Calculated properties

LiCeCu₂P₂ (#164) by r²SCAN -> volume magnetization μ0M 0.12 T, spin polarisation at the Fermi level 84 %
BaSrCo2O6 (P-6m2) by r2SCAN+U -> volume magnetization μ0M 0.18 T
Sc₂Sn (#63) by r²SCAN -> volume magnetization μ0M 0.040 T, spin polarisation at the Fermi level 40 %
Ca3MoN3 (P63/m) by r²SCAN -> volume magnetization μ0M 0.087 T, spin polarisation at the Fermi level 52 %